Computed values

Formula	Space group	Method	Result
TiNi3-type ThPd3	-	DFT-r2SCAN	elastic constant (C11) 233 GPa; elastic constant (C12) 109 GPa; elastic constant (C13) 112 GPa; elastic constant (C33) 213 GPa; elastic constant (C44) 45.2 GPa
Sr2CuNiN2	Pmmm	DFT-r2SCAN	elastic constant (C44) 41.9 GPa; elastic constant (C55) 34.7 GPa; elastic constant (C66) 27.1 GPa
ordered In0.75Ga0.25P	P-43m	DFT-r2SCAN	elastic constant (C11) 106 GPa; elastic constant (C12) 55.2 GPa; elastic constant (C44) 50.5 GPa
Sc2NbRu5Si2	P4/mbm	DFT-r2SCAN	elastic constant (C11) 323 GPa; elastic constant (C12) 159 GPa; elastic constant (C13) 140 GPa; elastic constant (C33) 382 GPa; elastic constant (C44) 110 GPa; elastic constant (C66) 121 GPa
CsAuCl4	C2/c	r2SCAN+rVV10	elastic constant (C11) 30.2 GPa; elastic constant (C12) 10.4 GPa; elastic constant (C13) 15.4 GPa; elastic constant (C22) 20.6 GPa; elastic constant (C23) 9.3 GPa; elastic constant (C33) 14.6 GPa
Sr2Ni2In3	C2/m	DFT-r2SCAN	elastic constant (C44) 45.0 GPa; elastic constant (C55) 26.5 GPa; elastic constant (C66) 25.7 GPa; elastic constant (C15) -2.3 GPa; elastic constant (C25) 4.4 GPa; elastic constant (C35) 12.3 GPa
Y3Co2Si4	C2/m	DFT-r2SCAN	elastic constant (C46) 1.2 GPa
BiGaTeO6	P-31c	DFT-r2SCAN	elastic constant (C11) 281 GPa; elastic constant (C12) 128 GPa; elastic constant (C13) 98.8 GPa; elastic constant (C33) 186 GPa; elastic constant (C44) 76.3 GPa; elastic constant (C15) 26.7 GPa